Simulation summary

r2SCAN gives Co2Ni6Cu3 (R-3m) a V_zz(Co) of 2.85 ×10²¹ V/m², a Co-site field-gradient asymmetry parameter of 0.00, an absolute value of eQV_zz/h at the cobalt nucleus of 29.0 MHz and a highest ν_NQR(Co) of 6.21 MHz. r2SCAN gives MgV2Rh3 (P4/mmm) a V_zz(Mg) of -0.21 ×10²¹ V/m², a Mg-site field-gradient asymmetry parameter of 0.00, an absolute value of eQV_zz/h at the magnesium nucleus of 1.00 MHz, a highest ν_NQR(Mg) of 0.300 MHz, a V_zz(V) of 1.23 ×10²¹ V/m² and a V-site field-gradient asymmetry parameter of 0.00. r2SCAN+rVV10 gives Ca6Bi2NS (Fm-3m) a V_zz(Ca) of -6.99 ×10²¹ V/m², a Ca-site field-gradient asymmetry parameter of 0.00, an absolute value of eQV_zz/h at the calcium nucleus of 6.90 MHz, a highest ν_NQR(Ca) of 1.48 MHz, a V_zz(Bi) of 0.00 ×10²¹ V/m² and a V_zz(N) of 0.00 ×10²¹ V/m². r2SCAN+rVV10 predicts that PtS2 (Pbca) has a V_zz(S) of 17.9 ×10²¹ V/m², a S-site field-gradient asymmetry parameter of 0.74, an absolute value of eQV_zz/h at the sulfur nucleus of 30.0 MHz and a highest ν_NQR(S) of 16.3 MHz. r2SCAN gives SrPd6Ag6 (Immm) a V_zz(Sr) of 0.95 ×10²¹ V/m², a Sr-site field-gradient asymmetry parameter of 0.69, an absolute value of eQV_zz/h at the strontium nucleus of 7.02 MHz and a highest ν_NQR(Sr) of 1.12 MHz. r2SCAN gives HfZrCSe (P-3m1) a V_zz(Hf) of 4.08 ×10²¹ V/m², a Hf-site field-gradient asymmetry parameter of 0.00, an absolute value of eQV_zz/h at the hafnium nucleus of 332 MHz, a highest ν_NQR(Hf) of 71.2 MHz, a V_zz(Zr) of 2.18 ×10²¹ V/m² and a Zr-site field-gradient asymmetry parameter of 0.00. r2SCAN predicts that NiPd2S2 (Ibam) has a V_zz(Ni) of 3.80 ×10²¹ V/m², a Ni-site field-gradient asymmetry parameter of 0.17, an absolute value of eQV_zz/h at the nickel nucleus of 14.9 MHz, a highest ν_NQR(Ni) of 7.47 MHz, a V_zz(S) of -3.02 ×10²¹ V/m² and a S-site field-gradient asymmetry parameter of 0.06. r2SCAN gives Am4Se7S (P1) a V_zz(S) of 1.19 ×10²¹ V/m², a S-site field-gradient asymmetry parameter of 0.82, an absolute value of eQV_zz/h at the sulfur nucleus of 1.99 MHz and a highest ν_NQR(S) of 1.10 MHz. r2SCAN gives TbNi2B2C (I4/mmm) a V_zz(Ni) of 2.77 ×10²¹ V/m², a Ni-site field-gradient asymmetry parameter of 0.00, an absolute value of eQV_zz/h at the nickel nucleus of 10.9 MHz, a highest ν_NQR(Ni) of 5.43 MHz, a V_zz(B) of -1.22 ×10²¹ V/m² and a B-site field-gradient asymmetry parameter of 0.00. r2SCAN+rVV10 gives C18H32O22Y2 (P-1) a V_zz(Y) of 5.38 ×10²¹ V/m² and an Y-site field-gradient asymmetry parameter of 0.55. r2SCAN gives Al2SnO(BO3)2 (R32) a V_zz(Al) of -3.04 ×10²¹ V/m², an Al-site field-gradient asymmetry parameter of 0.00, an absolute value of eQV_zz/h at the aluminum nucleus of 10.8 MHz, a highest ν_NQR(Al) of 3.23 MHz, a V_zz(Sn) of -4.93 ×10²¹ V/m² and a Sn-site field-gradient asymmetry parameter of 0.00. r2SCAN+rVV10 gives Sr3Pd2Bi3 (Cmcm) a V_zz(Pd) of 4.65 ×10²¹ V/m², a Pd-site field-gradient asymmetry parameter of 0.72, an absolute value of eQV_zz/h at the palladium nucleus of 74.1 MHz and a highest ν_NQR(Pd) of 20.5 MHz.